First-principles data

Q: What does r²SCAN give for Ir2CrGa (I4/mmm, No. 139)?
A: The EFG V_zz (Cr) is -1.53 ×10²¹ V/m², the chromium electric field gradient (EFG) asymmetry parameter is 0.00, the modulus of the chromium nuclear quadrupole coupling e²Qq/h is 5.56 MHz, the highest nuclear quadrupole resonance frequency of chromium is 2.78 MHz, the EFG V_zz (Ga) is -0.75 ×10²¹ V/m² and the gallium electric field gradient (EFG) asymmetry parameter is 0.00.

Q: What does r²SCAN give for Rb2NbF6 (P-3m1, No. 164)?
A: The T_MF is 7.3 K, the θ_CW is -7.1 K, the total magnon bandwidth W_mag is 3.8 meV, the largest spin-wave velocity is 2.6 km s⁻¹ and the slowest spin-wave velocity v_sw is 0.26 km s⁻¹.

Task: estimate the r²SCAN result for Zr6VGa2 (P-62m, No. 189).
Answer: reflectance (λ = 450 nm) 48 %, reflectance (λ = 550 nm) 54 %, reflectance (λ = 633 nm) 57 % and reflectance (λ = 650 nm) 57 %

Task: estimate the r2SCAN with independent particles and r2SCANh's gap, at 589 nm result for Zn3Ti4Mo3O20 (P2/c, No. 13) (gap: own, wavelength: 589, thickness: 500).
Answer: real part of the refractive index at 589 nm (provided the direct gap exceeds the photon energy) 2.53 and refractive-index anisotropy Δn at 589 nm (when below the direct energy gap) 0.232

Task: estimate the r2SCAN+rVV10 result for Sc2Si (Pnma, No. 62).
Answer: average volume per atom 20.3 Å3/atom

Q: What does r2SCAN+U give for Ca2TaWO6 (P2_1/m, No. 11)?
A: The average net Bader charge per Ca atom is 1.60 e, the average net Bader charge per Ta atom is 2.95 e, the average net Bader charge per W atom is 2.06 e and the average net Bader charge per O atom is -1.37 e.

Task: estimate the r2SCAN+rVV10 result for the Ga2TeS2(010) surface (Cc, No. 9).
Answer: surface ionisation energy 4.99 eV

Q: What does r²SCAN give for FeGaAl (Pmmm)?
A: The interband ε_2 averaged over 800–2500 nm is 29.

Q: What does PET-MAD-S 1.6 (machine-learned potential) give for Sc3InAl2N6 (Pmmm)?
A: The lowest optical-branch frequency at the BZ center (negative for an imaginary mode) is -48.40 cm-1.

Q: What does r²SCAN give for a chemically disordered alloy of ZnTe0.067O0.933 (F-43m, No. 216)?
A: The alloy formation energy relative to the end members is 75.2 meV atom⁻¹, the interaction parameter Ω is 2.417 eV per shared site, the D_calc is 5.89 g/cm3 and the deviation from Vegard's law, (V − V_Vegard)/V_Vegard is -0.8 %.

Q: What does r2SCAN+rVV10 with HSE06 band edges give for BeO(10-10)/AlInN2(110) [wurtzite (10-10)]?
A: The band offset VBM(film) − VBM(substrate) is -2.72 eV and the band offset CBM(film) − CBM(substrate) is 4.36 eV.

Task: estimate the GW (G0W0 from r2SCAN) result for Y4N2S3 (C2/m).
Answer: computed E_g^dir 2.75 eV, Z factor at the valence band edge 0.76, Z_CBM 0.80, computed band gap including spin-orbit coupling 2.69 eV and computed min. direct gap (incl. SOC) 2.75 eV